First-principles data

TiMo$_2$NiP$_4$ (titanium molybdenum nickel phosphide) in P$\bar{3}$m1, #164; r2SCAN; Mo NQCC (absolute value): 2.25 MHz; Mo NQR frequency ν$_{NQR}$ (highest line): 0.676 MHz; electric field gradient V$_{zz}$ at Ni: -2.01 ×10²¹ V/m²; EFG asymmetry parameter η at the Ni site: 0.00; Ni NQCC (absolute value): 7.89 MHz; Ni NQR frequency ν$_{NQR}$ (highest line): 3.94 MHz